According to rSCAN, Cr2AlVSe6 (chromium aluminum vanadium selenide) (space group R3) (remark: another spin order may be lower) has a net moment per formula unit of 8.0 μB.
According to HSE03, Fe3Ni7 (space group C2/m) has a total spin moment per formula unit of 15.43 μB.
According to DFT-PBEsol, intermetallic Li4Ag2In (space group Fmm2) has a net magnetic moment of 0.00 μB/formula unit.
According to r²SCAN+rVV10, LuBiS3 (lutetium bismuth sulfide) (space group P213) has a magnetic moment of 0.00 μB per formula unit.
At the DFT-PBEsol level, NiGaSi2O6 (space group R3) (remark: another spin order may be lower) shows a magnetic moment per formula unit of 1.11 μB.
At the BEEF-vdW level, TiV2CN2 (space group P3m1) (remark: another spin order may be lower) shows a total spin moment of 0.89 μB/formula unit.
According to DFT (r2SCAN), Ra10V6O25 (radium vanadium oxide) (space group P-6) has a magnetic moment of 0.00 μB/formula unit.
According to r²SCAN+rVV10, Pd5C3Bi (space group C2) has a total magnetic moment per formula unit of 0.00 μB.